Computed values

With r2SCAN meta-GGA, we obtain for SnI₂Cl₆ (space group I4/m) a field gradient Vzz at I of 193.52 10²¹ V/m², an asymmetry η of the gradient at I of 0.08 and a frequency of ¹²⁷I's highest NQR line of 964.5 MHz.

Calculations on TaO₂I (space group Cmcm) with r2SCAN meta-GGA yield a field gradient Vzz at I of -38.54 10²¹ V/m², an asymmetry η of the gradient at I of 0.13 and a frequency of ¹²⁷I's highest NQR line of 191.7 MHz.